DFT results

| compound | symmetry | theory | largest instantaneous local magnetic moment along one axis from DMFT [Bohr magnetons] | largest long-lived local moment along one axis in paramagnetic DMFT [Bohr magnetons] | DMFT bandgap Eg in the PM phase [eV] |
|---|---|---|---|---|---|
| Ba3Ru2O7 | I4/mmm, tetragonal | r2SCAN+DMFT at 600 K, paramagnetic | 1.81 | 1.16 | 0.0 |